crystal, space group, method, remark, result
triclinic AgCl6Cu2, "P-1, no. 2", r2SCAN+rVV10, -, magnetic moment 3.00 μB per formula unit
tetragonal Al4MnRu15, "P4/mmm, no. 123", PBE, another spin order may be lower, net moment 1.26 μB/formula unit
BaZr2O5, Pnma, HSE06, -, total spin moment per formula unit 0.00 μB
orthorhombic Al2Mn3Sn, "Cmmm, no. 65", HSEsol, another spin order may be lower, net moment 9.78 μB/formula unit
monoclinic O6PuSe2, "P21/c, no. 14", r2SCAN+U, -, net moment m per formula unit 4.00 μ_B
orthorhombic O6Pb2RuTa, "Pmm2, no. 25", PBEsol, another spin order may be lower, net moment m per formula unit 0.96 μ_B
monoclinic Cr2HfP12, "C2/c, no. 15", PBE, another spin order may be lower, total magnetic moment 2.19 μB/formula unit
MgNiO2, P4/mmm, r2SCAN+U, -, total spin moment 0.00 μB per formula unit
orthorhombic Cs3F7Ni2, "Cmmm, no. 65", r2SCAN+U, -, net magnetic moment 0.00 μB per formula unit
zinc-blende GaSb, -, HSE06, -, net magnetic moment 0.00 μB per formula unit
tetragonal Ba2Pd, "I41/amd, no. 141", PBEsol, -, total spin moment 0.00 μB per formula unit
tetragonal Pd2TcZr3, "P4/mmm, no. 123", r2SCAN, the magnetic order is undecided, magnetic moment 0.00 μB per formula unit